Computed values

tetragonal HfIn$_{2}$Al (space group I$\bar{4}$m2, #119)
functional: HSE06 hybrid DFT
Debye temperature from elastic constants: 315.8 K

orthorhombic Ti$_{2}$MoAl (space group Ama2, #40)
functional: DFT (PBEsol)
Debye temperature from elastic constants: 340.5 K